Calculated properties

Crystal, Space group, System, Functional, Result
orthorhombic Ba₂CuTeS₅, "Cmc2₁, #36", -, r2SCAN+rVV10, E above hull 75 meV/atom; cohesive energy Ec 4.09 eV per atom; theoretical density 4.59 g/cm³; E_form (SOC) -1.144 eV per atom
Li2NbCl6, Pnnm, -, DFT (r2SCAN), c-axis electron effective mass 5.8 m₀; effective electron mass in the b direction 8.7 m₀; electron mass parallel to the a-axis 13 m₀
ScHf, Pmma, -, DFT (r2SCAN), shear modulus G 48 GPa; tensile modulus 120 GPa
TaAs(001) [I4₁md] covered by Ir₃Ge₇(110) [Im-3m], -, -, r2SCAN+rVV10, minimum distance across the interface d_min 2.55 Å
trigonal Mg₃Ta₆O₁₁, "P-3m1, #164", -, HSE06 + spin-orbit coupling, "intrinsic a-axis conductivity per unit relaxation time (σa/τ) at T = 600 K 0.00010 ×10¹⁸ per Ω m s; intrinsic a-axis conductivity per unit relaxation time (σa/τ) at T = 900 K 0.0078 ×10¹⁸ per Ω m s; conductivity-to-relaxation-time ratio (undoped, c direction, 600 K) 9e-05 ×10¹⁸ per Ω m s; conductivity-to-relaxation-time ratio (undoped, c direction, 900 K) 0.0062 ×10¹⁸ per Ω m s"
tetragonal BaNiSn₃, "I4mm, #107", -, PBEsol + spin-orbit coupling, free-carrier plasma frequency 4.0 eV; ⟨v_F²⟩^(1/2) 0.65 ×10⁶ m/s; ω_log 12 meV; Allen–Dynes root-mean-square phonon frequency ω2 14 meV; electron-phonon coupling constant λ times mean square phonon energy 51 meV²; phonon energy at which the cumulative electron-phonon coupling λ(ω) reaches half its total 12 meV
Cd4SeS3, R3m, "V on Cd's site, site 3a at 0 0 0, in the growth that favours it most", r2SCAN+rVV10 with HSE06 band edges, formation energy at the VBM for charge state +3 0.36 eV; formation energy at the VBM for charge state +2 -0.06 eV; formation energy at the VBM for charge state +1 -0.14 eV; formation energy at the VBM for charge state 0 1.36 eV
Zr6SnO2F22, P63mc, -, DFT (r2SCAN), O 2p orbital occupancy per atom 4.9; VBM-referenced center of mass of the occupied O 2p partial DOS -1.63 eV; F 2p orbital occupancy per atom 5.6; VBM-referenced center of mass of the occupied F 2p partial DOS -3.20 eV
Sr2ZrWO6, P-1, -, r2SCAN+U, theoretical density 6.76 g/cm³
trigonal HfSn₃S₆Se₂, "P3m1, #156", (10-10) in-plane biaxial strain of -3%, HSE06+D3, "calculated direct gap Eg,dir 1.459 eV; strain energy 11.72 meV/atom; avg. in-plane stress (+ = tension) -2.642 GPa"
tetragonal LaCu₄P₃, "P4/mmm, #123", -, DFT (r2SCAN), first-neighbor distance r(Cu–P) 2.33 Å; first-neighbor distance r(La–P) 3.14 Å
cubic Tm₃Au₃Sb₄, "I-43d, #220", -, Boltzmann equation in the hybrid HSE06, "max-to-min anisotropy ratio of the phonon thermal conductivity at room temperature from HSE06 BTE calculations 1.00; HSE06-BTE phonon thermal conductivity at room temperature, minimised over all directions 1.29 W/(m K); average frequency-normalised phonon broadening at room temperature at the HSE06 level 1.5 %; average κL at room temperature (HSE06, BTE) 1.29 W/(m K)"